First-principles data

Compound  Space group  System  Functional  Remark  Result
wurtzite aluminum nitride  P6_3mc  H interstitial defect paired with O replacing N  HSE  -  ε(2+/0) − Ev 2.44 eV; Ec − ε(2+/0) 3.16 eV
InSb2S4Cl  C2/m  Cl vacancy  r2SCAN+rVV10 with HSE06 band edges  further charges may be stable  ε(+/-) − Ev 1.97 eV; Ec − ε(+/-) 0.23 eV
ZnInGaO4 (indium gallium zinc oxide)  R3m  Li replacing In  DD-RSH-CAM  -  ε(2+/+) − Ev 1.64 eV; Ec − ε(2+/+) 2.83 eV; ε(-/2-) − Ev 2.57 eV; Ec − ε(-/2-) 1.90 eV
Sr2P6O17  P2_1  F replacing O, site 2a at 0.23 0.98 0.04  r2SCAN with HSE06 band edges  -  ε(+/-) − Ev 4.23 eV; Ec − ε(+/-) 3.25 eV